First-principles data

compound; space group; system; functional; result
ordered Cd₀.₆Zn₀.₄S₀.₂Te₀.₈; Cm; at 2 GPa; LDA; calculated energy gap 0.65 eV
Bi₅NbO₁₅TiW; C2; -; HSE06; calculated energy gap 3.11 eV
F₂O₃Sr₄; C2/m; -; r²SCAN; εs 9.8
La₂OS₂; P2₁/c; -; r²SCAN; "La root mean square displacement (1D RMSD) at 0 K 0.035 angstrom; O root mean square displacement (1D RMSD) at 0 K 0.059 angstrom; S root mean square displacement (1D RMSD) at 0 K 0.053 angstrom"